Calculated properties

Tl2RhF6 in Fm-3m, -2% uniaxial strain along [110] / PBEsol+DMFT / Sommerfeld coefficient γ 23.553 mJ/(mol K²)
Ga6NiCa in P4/mmm, using the CaAuGa6 cell parameters / PBEsol+DMFT / Sommerfeld coefficient γ 7.912 mJ/(mol K²)
IrCo2Al3 in Cmmm / PBEsol+DMFT / Sommerfeld coefficient γ 7.482 mJ/(mol K²)
InAgCoSb in Pmn2_1, using the CoNiInSb cell parameters / PBEsol+DMFT / Sommerfeld coefficient γ 5.396 mJ/(mol K²)